DFT results

We ran PBEsol+DMFT on Al6Zn4TiHf in I-42m, tetragonal and found that its electronic heat capacity coefficient γ is 11.35 mJ/(mol K²).
When Mo2Ta in Fd-3m, cubic is calculated with PBEsol+DMFT, the electronic heat capacity coefficient γ is 8.991 mJ/(mol K²).
We ran PBEsol+DMFT on VNi2Pd in P4/mmm and found that its electronic heat capacity coefficient γ is 56.80 mJ/(mol K²).
When V5Te4 in I4/m, tetragonal (at 3 GPa) is calculated with PBEsol+DMFT, the electronic heat capacity coefficient γ is 67.347 mJ/(mol K²).